First-principles data

According to PBEsol, B2CdO4 (#87) ([001] axis strained uniaxially by -1.2%) has a calculated band gap E_g of 2.63 eV. According to HSE06, La2H2ICl3 (P3m1) has a calculated band gap E_g of 4.53 eV. In the lab, LiTaO3 (R3c) shows a band gap of 4.6 eV. According to B3LYP, ferroelectric LiTaO3 (R3c) has a calculated band gap E_g of 5.51 eV. At the HSE06 level, Cu2HgSe2Te2Zr (#42) (-1% isotropic strain within the (100) plane) shows a calculated band gap E_g of 0.86 eV. At the HSE06 level, Cs2DyCl5 (Pnma) (remark: 4f levels left out) shows a calculated band gap E_g of 6.15 eV. According to PBEsol, Cu3InRh2O6 (C2/m) has a calculated band gap E_g of 0.74 eV. Experiment gives BP (F-43m) a band gap of 2.0 eV (298 K). According to BEEF-vdW, zinc-blende BP (F-43m) has a calculated band gap E_g of 1.43 eV. At the LDA level, CdGaScSe2Te2 (#5) shows a calculated band gap E_g of 1.36 eV.